| Crystal | Symmetry | System | Method | Remark | Result |
|---|---|---|---|---|---|
| FeAuSb4 | P2/m | +3% biaxial strain in the (001) plane, other dimensions held | PBEsol+DMFT | - | highest long-lived on-site d-electron moment in the paramagnetic (PM) phase 0.614 μ_B; largest instantaneous d-shell magnetic moment 1.761 μ_B; quasiparticle mass enhancement factor m*/m_b 1.489 |
| Zr2Rh2AsP | P-4m2 | - | PBEsol+DMFT | - | highest long-lived on-site d-electron moment in the paramagnetic (PM) phase 0.017 μ_B; largest instantaneous d-shell magnetic moment 1.195 μ_B |
| NiMn2Cr | Fm-3m | - | PBEsol+DMFT | - | highest long-lived on-site d-electron moment in the paramagnetic (PM) phase 3.274 μ_B; largest instantaneous d-shell magnetic moment 3.503 μ_B |
| InCoRhHf | I-4m2 | Ni_{Co}, 1-in-8 replacement | PBEsol+DMFT | - | highest long-lived on-site d-electron moment in the paramagnetic (PM) phase 0.716 μ_B; largest instantaneous d-shell magnetic moment 1.533 μ_B |
| Ga3Ru4Mg | R-3m | - | PBEsol+DMFT | - | highest long-lived on-site d-electron moment in the paramagnetic (PM) phase 0.281 μ_B; largest instantaneous d-shell magnetic moment 1.508 μ_B; quasiparticle mass enhancement factor m*/m_b 1.292 |
| Pd5Co | P-62m | biaxially strained by +0.75% in the (10-10) plane | PBEsol+DMFT | - | highest long-lived on-site d-electron moment in the paramagnetic (PM) phase 1.942 μ_B; largest instantaneous d-shell magnetic moment 2.058 μ_B |
| Ni2YSiAs | Fmm2 | - | PBEsol+DMFT | - | highest long-lived on-site d-electron moment in the paramagnetic (PM) phase 0.054 μ_B; largest instantaneous d-shell magnetic moment 0.967 μ_B; quasiparticle mass enhancement factor m*/m_b 1.169 |
| NiFe3 | Immm | in the unit cell of Fe3Pt | PBEsol+DMFT | - | highest long-lived on-site d-electron moment in the paramagnetic (PM) phase 2.364 μ_B; largest instantaneous d-shell magnetic moment 2.661 μ_B |
| L12 FePt3 | Pm-3m | -0.8% biaxial strain in the (001) plane | PBEsol+DMFT | not the ground state | highest long-lived on-site d-electron moment in the paramagnetic (PM) phase 2.845 μ_B; largest instantaneous d-shell magnetic moment 2.997 μ_B |
| CoRh2Fe | I-4m2 | (100) slab, 3.6 Å thick | PBEsol+DMFT | - | highest long-lived on-site d-electron moment in the paramagnetic (PM) phase 2.838 μ_B; largest instantaneous d-shell magnetic moment 2.984 μ_B |
| C8H5NiS5 | P21 | P = 3 GPa | PBEsol+DMFT | - | highest long-lived on-site d-electron moment in the paramagnetic (PM) phase 0.116 μ_B; largest instantaneous d-shell magnetic moment 0.948 μ_B; quasiparticle mass enhancement factor m*/m_b 1.068 |
| GaNi2S3 | Cc | - | PBEsol+DMFT | - | highest long-lived on-site d-electron moment in the paramagnetic (PM) phase 0.354 μ_B; largest instantaneous d-shell magnetic moment 1.089 μ_B; quasiparticle mass enhancement factor m*/m_b 1.873 |
| Al4Co2RhRu | I4/mmm | - | PBEsol+DMFT | - | highest long-lived on-site d-electron moment in the paramagnetic (PM) phase 0.138 μ_B; largest instantaneous d-shell magnetic moment 1.344 μ_B; quasiparticle mass enhancement factor m*/m_b 1.292 |
| half-Heusler RuZrTe | - | +0.8% uniaxial deformation along [111] | PBEsol+DMFT | - | highest long-lived on-site d-electron moment in the paramagnetic (PM) phase 0.040 μ_B; largest instantaneous d-shell magnetic moment 1.419 μ_B |
| GaRuSr2O6 | Fm-3m | - | PBEsol+DMFT | not the ground state | highest long-lived on-site d-electron moment in the paramagnetic (PM) phase 2.347 μ_B; largest instantaneous d-shell magnetic moment 2.663 μ_B |
| VGaRu2 | P4/mmm | - | PBEsol+DMFT | - | highest long-lived on-site d-electron moment in the paramagnetic (PM) phase 0.126 μ_B; largest instantaneous d-shell magnetic moment 1.759 μ_B; quasiparticle mass enhancement factor m*/m_b 1.214 |
| NiAg9Ta2 | I4/mmm | I4/mmm ordering, 56% unlike pairs | PBEsol+DMFT | - | highest long-lived on-site d-electron moment in the paramagnetic (PM) phase 0.401 μ_B; largest instantaneous d-shell magnetic moment 0.991 μ_B; quasiparticle mass enhancement factor m*/m_b 1.329 |
| NiBaO2 | P3121 | in the unit cell of BaZnO2 | PBEsol+DMFT | - | highest long-lived on-site d-electron moment in the paramagnetic (PM) phase 1.878 μ_B; largest instantaneous d-shell magnetic moment 1.915 μ_B |
| Co6RhNi | Pmm2 | - | PBEsol+DMFT | - | highest long-lived on-site d-electron moment in the paramagnetic (PM) phase 0.852 μ_B; largest instantaneous d-shell magnetic moment 1.648 μ_B; quasiparticle mass enhancement factor m*/m_b 2.159 |
| FePt4Pd3 | I4/mmm | - | PBEsol+DMFT | - | highest long-lived on-site d-electron moment in the paramagnetic (PM) phase 2.964 μ_B; largest instantaneous d-shell magnetic moment 3.100 μ_B |
| PtFe6Mn | Pmm2 | - | PBEsol+DMFT | - | highest long-lived on-site d-electron moment in the paramagnetic (PM) phase 3.331 μ_B; largest instantaneous d-shell magnetic moment 3.546 μ_B |
| zircon-type CrPrO4 | - | (100) slab, 3.6 Å thick | PBEsol+DMFT | - | highest long-lived on-site d-electron moment in the paramagnetic (PM) phase 0.976 μ_B; largest instantaneous d-shell magnetic moment 1.808 μ_B; quasiparticle mass enhancement factor m*/m_b 2.197 |
| CuAuPt4Co2 | P4mm | - | PBEsol+DMFT | - | highest long-lived on-site d-electron moment in the paramagnetic (PM) phase 1.449 μ_B; largest instantaneous d-shell magnetic moment 1.847 μ_B; quasiparticle mass enhancement factor m*/m_b 2.762 |
| Ti2Ca2O5 | P4/mmm | - | PBEsol+DMFT | - | highest long-lived on-site d-electron moment in the paramagnetic (PM) phase 0.150 μ_B; largest instantaneous d-shell magnetic moment 1.321 μ_B; quasiparticle mass enhancement factor m*/m_b 1.258 |